Calculated properties

| compound | symmetry | theory | result |
|---|---|---|---|
| ordered RbCd0.5Zn0.5P | P-6m2 | BEEF-vdW | cell volume V 179.8 Å³; number of atoms in the cell 6 |
| MoHfN2 | P-6m2 | PBEsol | cell volume (4 atoms) 42.15 Å³ |
| Rh2MoTi3 | P4/mmm | r2SCAN+rVV10 | unit cell volume (Z = 1) 89.44 Å³ |
| BaSnHf2O6 | Fm-3m | HSE06 | unit cell volume (40 atoms) 570.6 Å³ |
| Pb2CGe | P3m1 | LAK | unit cell volume (Z = 2) 215.7 Å³ |
| FeCoNi6 | P4/mmm | SevenNet-l3i5 (machine-learned potential) | unit cell volume 87.33 Å³; number of formula units Z 1 |
| CrBaFrF5 | I4/mmm | r2SCAN+U+rVV10 | unit cell volume 588.2 Å³; number of atoms in the cell 32 |
| NbTaCN | Cm | PET-OMAD-S (machine-learned potential) | cell volume (16 atoms) 175.2 Å³; volume per atom 10.95 Å³ |
| Sn3SiO8 | C2/m | MACE-MPA-0 (machine-learned potential) | cell volume V 271.1 Å³; number of formula units Z 2 |
| NiRe2Ti3 | P4/mmm | r2SCAN | volume of the conventional unit cell (6 atoms) 87.06 Å³ |
| Zr3TiS6Se2 | R-3m | HSE06 | volume of the unit cell (hexagonal axes) 840.7 Å³; number of formula units Z 3; volume per atom 23.35 Å³ |
| GeSi3C3Sn | Pm | HSE06 | conventional cell volume (8 atoms) 111.0 Å³ |
| Nb2Ca4O9 | P-3m1 | PBE | cell volume V (Z = 1) 216.9 Å³ |
| Hg4AsI5 | Cmce | r2SCAN+rVV10 | unit cell volume 2893 Å³; number of atoms in the cell 80; volume per atom 36.16 Å³ |
| FeVP | F-43m | r2SCAN | unit cell volume (Z = 4) 149.2 Å³; volume per atom 12.43 Å³ |
| SiO2 (silicon(IV) oxide) | P6222 | r2SCAN+D3(BJ) | conventional cell volume 122.3 Å³; number of formula units Z 3; volume per atom 13.59 Å³ |